With r2SCAN+rVV10, we obtain for terbium diantimonide in Cmce, orthorhombic a second-order elastic constant C44 of 35.6 GPa, a second-order elastic constant C55 of 25.7 GPa and a second-order elastic constant C66 of 25.8 GPa.
With r2SCAN meta-GGA, we obtain for ZnIn2GeN4 in I-42m, tetragonal (T/K = 600) a lattice contribution to the thermal conductivity of 17 W m⁻¹ K⁻¹, a lattice thermal conductivity without isotope scattering of 17 W m⁻¹ K⁻¹, a κ_lat (grain size 100 nm) of 8.9 W m⁻¹ K⁻¹, a lattice thermal diffusivity αL of 6.0 mm²/s, a volumetric heat capacity at constant volume of 2.85 MJ/(m³ K) and a specific-heat-weighted anharmonic phonon linewidth in percent of frequency of 1.7.
With r2SCAN+rVV10, we obtain for BaN in C2/m, monoclinic an unscreened Drude plasma energy of 2.59 eV, a lowest principal unscreened plasma frequency of 1.09 eV, a lowest plasmon energy of 12.08 eV, a percentage of solar radiation absorbed by an opaque slab of 63 %, a daylight transmittance of a 10 nm film of 71 % and a hyperbolic spectral bandwidth Δ(ħω) of 0.76 eV.
With r2SCAN meta-GGA, we obtain for HfAu2Zn in P6_3/mmc, hexagonal an Au–Zn nearest-neighbor distance of 2.66 Å and a Hf–Au nearest-neighbor distance of 2.87 Å.
With r2SCAN+rVV10, we obtain for SrAgSeBr in R-3m a mean Bader basin volume V_Bader of Ag of 21.8 Å^3, a mean Bader basin volume V_Bader of Sr of 19.1 Å^3, a mean Bader basin volume V_Bader of Se of 30.6 Å^3 and a mean Bader basin volume V_Bader of Br of 42.2 Å^3.
Calculations on beta-BaV2(P2O7)2 (T/K = 300) with r2SCAN+U yield a phonon thermal conductivity along the a axis of 3.2 W m⁻¹ K⁻¹, a b-direction phonon thermal conductivity kph of 3.1 W m⁻¹ K⁻¹ and a lattice thermal conductivity along the c axis of 3.4 W m⁻¹ K⁻¹.
Calculations on Sr3Cu2O5 (1 1 2) in Immm, orthorhombic (top layer SrO, then Cu, from the bulk band edges) with r2SCAN meta-GGA yield a CBM depth below vacuum of 2.55 eV.
Calculations on Sn-119 Mossbauer data on Ti2Ir2Sn in P4/mbm, tetragonal with r2SCAN meta-GGA yield an isomeric shift of Sn referred to CaSnO3 or SnO2 of 1.64 mm/s, a ΔEQ(Sn) of -0.41 mm/s, a zz component of the Sn electric-field-gradient tensor in its principal axis system of 4.98 ×10²¹ V/m² and a Sn quadrupolar asymmetry parameter ηQ of 0.00.
With r2SCAN meta-GGA, we obtain for SrTi2F10 in C2/c, monoclinic a mean atomic volume of 12.8 Å³ per atom.
Calculations on Pna21 CdP2(110) on R-3m RbLuO2(0001) with r2SCAN+rVV10 yield an ideal work of separation (W_sep) of 0.330 J m-2, a closest atomic contact across the interface of 3.38 Å and an interface dipole barrier of 3.26 eV.
With r2SCAN meta-GGA, we obtain for RbSrSb in P4/nmm, tetragonal a D_calc of 3.54 g/cm3, an energy relative to competing phases of 18 meV/atom and an E_coh of 2.66 eV per atom.
Calculations on ErSb deposited on InGaAs2(001) with r2SCAN meta-GGA yield an interface energy E_int of -0.90 J m-2.
With r2SCAN meta-GGA, we obtain for Pd2Cu2InSn in I4mm, tetragonal ((110)-plane biaxial strain: -0.8%) a lowest q = 0 optical phonon frequency ν_opt (minus sign if imaginary) of 70.87 1/cm.
With r2SCAN+rVV10, we obtain for C2H8Br2N2Zn in Ima2, orthorhombic an electron DOS effective mass of 1.5 m_e, a Nc at 300 K of 4.7e+19 cm^-3, an energy offset of the second conduction band from the first of 0.59 eV, a valence-band hole effective mass of 5.6 m_e, a hole DOS effective mass of 8.0 m_e and a valence-band effective DOS at 300 K of 5.7e+20 cm^-3.
With r2SCAN meta-GGA, we obtain for MgScAu2 (10-10) in P6_3/mmc, hexagonal (11.8 Å thin film) an average DOS within approximately ±0.2 eV of the Fermi level of 0.621 states/eV per atom.
With r2SCAN meta-GGA, we obtain for Au14InSb in Amm2, orthorhombic a plasma energy of 5.35 eV, a root-mean-square Fermi velocity of 8.37 ×10⁵ m/s, a figure of merit ρ0λ of 15.4 ×10⁻¹⁶ Ω m², a plasma frequency along the direction where it is lowest of 4.70 eV, a plasma frequency along the direction where it is highest of 5.77 eV and a resistivity × MFP along the best axis of 13.4 ×10⁻¹⁶ Ω m².
With r2SCAN meta-GGA, we obtain for Ba3Rh4In2 in C2/m, monoclinic a mean Bader basin volume V_Bader of Ba of 28.1 Å^3, a mean Bader basin volume V_Bader of Rh of 25.4 Å^3 and a mean Bader basin volume V_Bader of In of 24.5 Å^3.
With r2SCAN+rVV10 with HSE06 band edges, we obtain for N_S in CdInAsS in R3m, rhombohedral (in the growth limit that most favours this defect) a defect formation energy E^f for a mid-gap Fermi level of 2.26 eV.
With r2SCAN meta-GGA, we obtain for LaCuMg2S4 in Cmcm, orthorhombic an average electron effective mass of 0.54 m_e.
With Meep, on r2SCAN, we obtain for La2Sc2O in P4/mmm a dense L/S contrast of the mask of 94.3 % and a mask's best-focus shift between two pitches of 13.8 nm.
Calculations on TaMoRu3Co3 in P-4m2, tetragonal with SevenNet-0 (machine-learned potential) yield a bulk modulus of 217 GPa.
With r2SCAN meta-GGA, we obtain for HfZr3Nb8 in R3m a second-order elastic constant C11 of 178 GPa, a second-order elastic constant C12 of 126 GPa, a second-order elastic constant C13 of 127 GPa, a second-order elastic constant C33 of 176 GPa, a second-order elastic constant C44 of 26.1 GPa and a second-order elastic constant C14 of 1.2 GPa.
With r2SCAN+rVV10, we obtain for MgAl2Se4 in P-42m a hydrostatic pressure coefficient of the energy gap of 97.2 meV/GPa, a calculated band gap volume deformation potential of -4.38 eV, a calculated rate of change of the minimum vertical gap with the natural logarithm of volume of -4.26 eV and a bulk modulus (K) of 45.0 GPa.
With r2SCAN+rVV10, we obtain for cubic PbTiO3(100) on monoclinic AlNbO4(001) an ideal work of separation (W_sep) of 1.76 J m-2, a closest atomic contact across the interface of 1.96 Å and an interface dipole barrier of -0.699 eV.